Calculated properties

InAs0.25P0.75/In0.6875Al0.1875Ga0.125As0.0625P0.9375 heterojunction on InAs0.25P0.75(001) / HSE06+SOC / conduction band offset ΔEc (positive if lower in InAs0.25P0.75): 0.334 eV / valence band offset ΔEv (positive if lower in In0.6875Al0.1875Ga0.125As0.0625P0.9375): 0.0616 eV / calculated band gap Eg of InAs0.25P0.75: 1.08 eV / calculated band gap Eg of In0.6875Al0.1875Ga0.125As0.0625P0.9375: 1.48 eV